Calculated properties

## Eu6Cl3F11 in Pm
r²SCAN results
ρ: 5.84 g/cm^3
cohesive energy: 5.22 eV/atom
electronic density of states at the Fermi level N(EF): 1.50 per eV per atom

## Si2S3O in C2, biaxially strained by +2% in the (010) plane
HSE06+BSE results
exciton binding energy (lowest direct state): 0.568 eV
energy of the first bright exciton: 3.920 eV
index of refraction n at a wavelength of 589 nm accounting for electron-hole attraction: 2.270